Sr$_4$InS$_5$ in I4, tetragonal by r2SCAN+rVV10 → elastic stiffness constant C$_{11}$ 109 GPa, elastic stiffness constant C$_{12}$ 30.2 GPa, elastic stiffness constant C$_{13}$ 21.3 GPa, elastic stiffness constant C$_{33}$ 119 GPa, elastic stiffness constant C$_{44}$ 22.1 GPa, elastic stiffness constant C$_{66}$ 31.6 GPa
Rb$_2$MgH$_4$ in Pnma, orthorhombic by r²SCAN → elastic stiffness constant C$_{11}$ 33.3 GPa, elastic stiffness constant C$_{12}$ 7.2 GPa, elastic stiffness constant C$_{13}$ 8.0 GPa, elastic stiffness constant C$_{22}$ 24.6 GPa, elastic stiffness constant C$_{23}$ 6.2 GPa, elastic stiffness constant C$_{33}$ 24.8 GPa
Sr$_5$AgIn$_4$ in P4/mmm, tetragonal by r²SCAN → elastic stiffness constant C$_{11}$ 45.7 GPa, elastic stiffness constant C$_{12}$ 22.1 GPa, elastic stiffness constant C$_{13}$ 24.3 GPa, elastic stiffness constant C$_{33}$ 44.3 GPa, elastic stiffness constant C$_{44}$ 24.5 GPa, elastic stiffness constant C$_{66}$ 29.0 GPa
LiAgAl$_2$Se$_4$ in I$\bar{4}$, tetragonal by r²SCAN → elastic stiffness constant C$_{16}$ -0.7 GPa
Ca$_2$PdGe$_2$ in C2/m, monoclinic by r²SCAN → elastic stiffness constant C$_{11}$ 108 GPa, elastic stiffness constant C$_{12}$ 44.2 GPa, elastic stiffness constant C$_{13}$ 46.1 GPa, elastic stiffness constant C$_{22}$ 132 GPa, elastic stiffness constant C$_{23}$ 40.7 GPa, elastic stiffness constant C$_{33}$ 115 GPa
Ta3VCr8 in P3m1 by r²SCAN → elastic stiffness constant C$_{11}$ 380 GPa, elastic stiffness constant C$_{12}$ 195 GPa, elastic stiffness constant C$_{13}$ 187 GPa, elastic stiffness constant C$_{33}$ 396 GPa, elastic stiffness constant C$_{44}$ 70.3 GPa, elastic stiffness constant C$_{14}$ 1.8 GPa
MnMoF$_6$ in P$\bar{1}$, triclinic by r2SCAN+U → elastic stiffness constant C$_{44}$ 34.8 GPa, elastic stiffness constant C$_{55}$ 33.2 GPa, elastic stiffness constant C$_{66}$ 23.8 GPa, elastic stiffness constant C$_{14}$ -17.6 GPa, elastic stiffness constant C$_{15}$ -2.6 GPa, elastic stiffness constant C$_{16}$ -0.4 GPa
Na2Sn2Ge2O7 in P-3 by r²SCAN → elastic stiffness constant C$_{15}$ -4.9 GPa
La3Rh7Pd2 in R-3m by r²SCAN → elastic stiffness constant C$_{11}$ 230 GPa, elastic stiffness constant C$_{12}$ 138 GPa, elastic stiffness constant C$_{13}$ 102 GPa, elastic stiffness constant C$_{33}$ 245 GPa, elastic stiffness constant C$_{44}$ 42.4 GPa, elastic stiffness constant C$_{14}$ 14.8 GPa
Sr$_3$Ir$_4$Sn$_4$ in I$\bar{4}$3m, cubic by r²SCAN → elastic stiffness constant C$_{11}$ 146 GPa, elastic stiffness constant C$_{12}$ 82.4 GPa, elastic stiffness constant C$_{44}$ 40.1 GPa
Sc$_6$Se$_2$S in P2$_1$/c, monoclinic by r²SCAN → elastic stiffness constant C$_{44}$ 55.7 GPa, elastic stiffness constant C$_{55}$ 33.3 GPa, elastic stiffness constant C$_{66}$ 54.4 GPa, elastic stiffness constant C$_{15}$ 0.1 GPa, elastic stiffness constant C$_{25}$ 4.6 GPa, elastic stiffness constant C$_{35}$ -28.1 GPa
Sc2ZrSnC in P4/mmm by r²SCAN → elastic stiffness constant C$_{11}$ 240 GPa, elastic stiffness constant C$_{12}$ 50.7 GPa, elastic stiffness constant C$_{13}$ 54.9 GPa, elastic stiffness constant C$_{33}$ 277 GPa, elastic stiffness constant C$_{44}$ 76.7 GPa, elastic stiffness constant C$_{66}$ 83.4 GPa
NiAlS$_2$ in I2$_1$2$_1$2$_1$, orthorhombic by r²SCAN → elastic stiffness constant C$_{11}$ 115 GPa, elastic stiffness constant C$_{12}$ 72.6 GPa, elastic stiffness constant C$_{13}$ 73.0 GPa, elastic stiffness constant C$_{22}$ 140 GPa, elastic stiffness constant C$_{23}$ 77.8 GPa, elastic stiffness constant C$_{33}$ 126 GPa
Ti$_3$GeN in Cmcm, orthorhombic by r²SCAN → elastic stiffness constant C$_{44}$ 109 GPa, elastic stiffness constant C$_{55}$ 136 GPa, elastic stiffness constant C$_{66}$ 153 GPa
Ba$_2$SbO$_4$ in I4/mmm, tetragonal by r²SCAN → elastic stiffness constant C$_{11}$ 185 GPa, elastic stiffness constant C$_{12}$ 55.2 GPa, elastic stiffness constant C$_{13}$ 70.8 GPa, elastic stiffness constant C$_{33}$ 187 GPa, elastic stiffness constant C$_{44}$ 43.6 GPa, elastic stiffness constant C$_{66}$ 47.3 GPa
C$_6$H$_6$CaCl$_2$N$_2$O in Pc, monoclinic by r2SCAN+rVV10 and r2SCAN → elastic stiffness constant C$_{44}$ 10.6 GPa, elastic stiffness constant C$_{55}$ 4.0 GPa, elastic stiffness constant C$_{66}$ 3.6 GPa, elastic stiffness constant C$_{15}$ -0.2 GPa, elastic stiffness constant C$_{25}$ -1.9 GPa, elastic stiffness constant C$_{35}$ -3.0 GPa
Sr2Au4GaGe3 in P-4m2 by r²SCAN → elastic stiffness constant C$_{11}$ 123 GPa, elastic stiffness constant C$_{12}$ 42.3 GPa, elastic stiffness constant C$_{13}$ 69.4 GPa, elastic stiffness constant C$_{33}$ 121 GPa, elastic stiffness constant C$_{44}$ 32.8 GPa, elastic stiffness constant C$_{66}$ 20.4 GPa
Ag$_2$BeSnSe$_4$ in I$\bar{4}$, tetragonal by r2SCAN+rVV10 and r2SCAN → elastic stiffness constant C$_{11}$ 78.3 GPa, elastic stiffness constant C$_{12}$ 53.2 GPa, elastic stiffness constant C$_{13}$ 52.2 GPa, elastic stiffness constant C$_{33}$ 67.8 GPa, elastic stiffness constant C$_{44}$ 16.4 GPa, elastic stiffness constant C$_{66}$ 26.8 GPa
Pt$_5$CuAg$_2$ in I4/mmm, tetragonal by r²SCAN → elastic stiffness constant C$_{11}$ 253 GPa, elastic stiffness constant C$_{12}$ 189 GPa, elastic stiffness constant C$_{13}$ 165 GPa, elastic stiffness constant C$_{33}$ 248 GPa, elastic stiffness constant C$_{44}$ 69.3 GPa, elastic stiffness constant C$_{66}$ 83.7 GPa
Co$_8$Ni$_3$ in C2/m, monoclinic by r²SCAN → elastic stiffness constant C$_{44}$ 150 GPa, elastic stiffness constant C$_{55}$ 85.1 GPa, elastic stiffness constant C$_{66}$ 158 GPa, elastic stiffness constant C$_{15}$ -56.9 GPa, elastic stiffness constant C$_{25}$ 6.7 GPa, elastic stiffness constant C$_{35}$ 56.1 GPa
BaBS$_3$ in P1, triclinic by r2SCAN+rVV10 → elastic stiffness constant C$_{24}$ 0.5 GPa, elastic stiffness constant C$_{25}$ -3.9 GPa, elastic stiffness constant C$_{26}$ 8.3 GPa, elastic stiffness constant C$_{34}$ -1.1 GPa, elastic stiffness constant C$_{35}$ -5.7 GPa, elastic stiffness constant C$_{36}$ 2.5 GPa
Cs3AlGe2O7 in C2/c by r²SCAN → elastic stiffness constant C$_{11}$ 53.8 GPa, elastic stiffness constant C$_{12}$ 24.2 GPa, elastic stiffness constant C$_{13}$ 26.0 GPa, elastic stiffness constant C$_{22}$ 46.3 GPa, elastic stiffness constant C$_{23}$ 14.8 GPa, elastic stiffness constant C$_{33}$ 79.8 GPa
Sc$_3$CoRuGa$_4$ in P$\bar{6}$, hexagonal by r²SCAN → elastic stiffness constant C$_{11}$ 199 GPa, elastic stiffness constant C$_{12}$ 76.2 GPa, elastic stiffness constant C$_{13}$ 81.9 GPa, elastic stiffness constant C$_{33}$ 150 GPa, elastic stiffness constant C$_{44}$ 76.1 GPa
Sm(NH$_2$SO$_3$)$_3$·2H$_2$O in P$\bar{1}$, triclinic by r2SCAN+rVV10 → elastic stiffness constant C$_{24}$ -0.3 GPa, elastic stiffness constant C$_{25}$ 3.0 GPa, elastic stiffness constant C$_{26}$ -3.9 GPa, elastic stiffness constant C$_{34}$ -8.6 GPa, elastic stiffness constant C$_{35}$ 6.3 GPa, elastic stiffness constant C$_{36}$ -2.8 GPa
ZrTi$_2$Te$_6$ in P$\bar{3}$1m, trigonal by r2SCAN+rVV10 → elastic stiffness constant C$_{11}$ 78.8 GPa, elastic stiffness constant C$_{12}$ 19.2 GPa, elastic stiffness constant C$_{13}$ 15.1 GPa, elastic stiffness constant C$_{33}$ 35.9 GPa, elastic stiffness constant C$_{44}$ 15.1 GPa, elastic stiffness constant C$_{15}$ 5.2 GPa
Y$_6$TaO$_{12}$ in R$\bar{3}$, rhombohedral by r²SCAN → elastic stiffness constant C$_{15}$ 3.3 GPa
CoRe$_2$O$_8$·4H$_2$O in P$\bar{1}$, triclinic by r2SCAN+U+rVV10 → elastic stiffness constant C$_{24}$ 4.4 GPa, elastic stiffness constant C$_{25}$ -1.2 GPa, elastic stiffness constant C$_{26}$ -10.3 GPa, elastic stiffness constant C$_{34}$ -6.4 GPa, elastic stiffness constant C$_{35}$ 3.7 GPa, elastic stiffness constant C$_{36}$ -9.1 GPa
La$_2$NiGa in P2$_1$/m, monoclinic by r²SCAN → elastic stiffness constant C$_{46}$ 2.8 GPa
SrZnCo$_2$F$_8$ in P2/m, monoclinic by r2SCAN+U → elastic stiffness constant C$_{46}$ 13.4 GPa
La$_2$In$_3$Sn$_3$ in Pmmm, orthorhombic by r²SCAN → elastic stiffness constant C$_{44}$ 32.8 GPa, elastic stiffness constant C$_{55}$ 32.6 GPa, elastic stiffness constant C$_{66}$ 29.9 GPa
RhIrZn$_4$Ge$_2$ in P$\bar{6}$m2, hexagonal by r²SCAN → elastic stiffness constant C$_{11}$ 264 GPa, elastic stiffness constant C$_{12}$ 175 GPa, elastic stiffness constant C$_{13}$ 52.9 GPa, elastic stiffness constant C$_{33}$ 246 GPa, elastic stiffness constant C$_{44}$ 46.1 GPa
Ba$_2$SrInO in P4/mmm, tetragonal by r2SCAN+rVV10 → elastic stiffness constant C$_{11}$ 63.8 GPa, elastic stiffness constant C$_{12}$ 17.9 GPa, elastic stiffness constant C$_{13}$ 28.8 GPa, elastic stiffness constant C$_{33}$ 72.7 GPa, elastic stiffness constant C$_{44}$ 24.3 GPa, elastic stiffness constant C$_{66}$ 22.0 GPa